First-principles data

Q: What does DFT-PBE give for CsLiNiF₆ [F-43m]?
A: The volume of the unit cell is 644.4 Å³ and the number of atoms in the cell is 36.

Task: estimate the DFT-PBEsol result for Zn₂Pb₂SnS₅ [R3m].
Answer: volume of the unit cell (hexagonal axes, 30 atoms) 636.1 Å³

Q: What does r2SCAN+rVV10 give for TlAgCdSe₂ [P2/m]?
A: The volume of the unit cell (Z = 2) is 264.0 Å³.

Task: estimate the DFT (r2SCAN) result for Pd₃Au₃InSb [Pm].
Answer: volume of the unit cell (8 atoms) 139.6 Å³

Task: estimate the DFT-PBEsol result for Sb₃Se₄Br [C2/m].
Answer: volume of the unit cell 849.7 Å³, number of formula units Z 4 and volume per atom 26.55 Å³

Q: What does DFT (r2SCAN) give for Sc₅SiTe₅ [C2/m]?
A: The volume of the unit cell is 583.7 Å³, the number of atoms in the cell is 22 and the volume per atom is 26.53 Å³.

Q: What does DFT (r2SCAN) give for Pd₅Ag₂As [I4/mmm]?
A: The volume of the unit cell (16 atoms) is 250.2 Å³.

Task: estimate the SevenNet-l3i5+D3(BJ) (machine-learned potential) result for Sc₄YN₅ [R-3m].
Answer: volume of the unit cell (hexagonal axes) 354.5 Å³ and number of formula units Z 3

Task: estimate the DFT-PBEsol result for BaMn₂As₂ [I4/mmm].
Answer: volume of the unit cell (10 atoms) 209.3 Å³

Task: estimate the DFT (r2SCAN) result for MoSi2-type Ti2Pd [I4/mmm].
Answer: volume of the unit cell 95.56 Å³ and number of formula units Z 2

Task: estimate the DFT (r2SCAN) result for TiTaN [Pmn2₁].
Answer: volume of the unit cell (Z = 2) 76.20 Å³

Q: What does DFT (r2SCAN) give for Ba₂Pd [R-3m]?
A: The volume of the unit cell (hexagonal axes, 9 atoms) is 417.2 Å³ and the volume per atom is 46.35 Å³.

Task: estimate the revPBE result for h-HfRuP.
Answer: volume of the unit cell 136.9 Å³ and number of atoms in the cell 9

Task: estimate the PET-OMAD-S (machine-learned potential) result for NaZnSb [P4/nmm].
Answer: volume of the unit cell 142.8 Å³ and number of formula units Z 2

Task: estimate the r2SCAN+rVV10 result for C₁₄H₁₆N₁₄Zn [C2/m].
Answer: volume of the unit cell 942.3 Å³ and number of atoms in the cell 90

Task: estimate the DFT-PBEsol result for InGa₂BAs₄ [Pm].
Answer: volume of the unit cell (8 atoms) 171.8 Å³ and volume per atom 21.47 Å³